L12 Co3Ta was studied in PET-OMat-S (machine-learned potential), where its formation energy equals -0.24 eV per atom.
Within r2SCAN+rVV10, Cs2La2Te3S [P3m1] is found to have a hole mass (in the ab plane) of 0.67 m_e.